DFT results

Calculations on orthorhombic CoB (space group Pnma, No. 62) with HSE06+D3 yield a magnetic moment of 0.00 μ_B/atom.